Calculated properties

silicon aluminum oxynitride glass (Si0.85Al0.15O0.733N0.794)
functional: r2SCAN+rVV10
remark: a learned potential made the glass
vibrational entropy at 300 K: 1.38 k_B per atom
zero-point energy: 106 meV/atom

Ni0.55Ir0.18P0.18Ta0.09 glass
functional: r2SCAN meta-GGA
remark: a learned potential made the glass
vibrational entropy at 300 K: 3.79 k_B per atom
zero-point energy: 36.5 meV/atom

InAlOx glass (In:Al = 67:33)
functional: r2SCAN+rVV10
remark: a learned potential made the glass
vibrational entropy at 300 K: 2.37 k_B per atom
zero-point energy: 69.9 meV/atom

amorphous Si88Zr12 oxynitride with 72% N
functional: r2SCAN+rVV10
remark: a learned potential made the glass
vibrational entropy at 300 K: 1.40 k_B per atom
zero-point energy: 105 meV/atom

amorphous Mg70Ag15Cu15
functional: r2SCAN meta-GGA
remark: a learned potential made the glass
vibrational entropy at 300 K: 4.10 k_B per atom
zero-point energy: 31.9 meV/atom

SiNH glass (atomic ratio Si:N:H = 30.8:43.4:25.8, 2.3 g/cc)
functional: r2SCAN+rVV10
remark: a learned potential made the glass
vibrational entropy at 300 K: 1.156 k_B per atom
zero-point energy: 153 meV/atom

Ni0.67Zr0.33 glass
functional: r2SCAN meta-GGA
remark: a learned potential made the glass; some cells are partly ordered
vibrational entropy at 300 K: 4.08 k_B per atom
zero-point energy: 30.9 meV/atom

amorphous Si88P12 oxide
functional: r2SCAN+rVV10
remark: a learned potential made the glass
vibrational entropy at 300 K: 1.70 k_B per atom
zero-point energy: 105 meV/atom